First-principles data

At the r2SCAN+rVV10 level, C8H10FeN4O6S2 (P-1) shows a mean Bader atomic volume of iron of 10.4 Å³, a mean Bader atomic volume of carbon of 7.2 Å³, a mean Bader atomic volume of oxygen of 16.4 Å³, a mean Bader atomic volume of nitrogen of 13.1 Å³, a mean Bader atomic volume of hydrogen of 2.6 Å³ and a mean Bader atomic volume of sulfur of 28.6 Å³.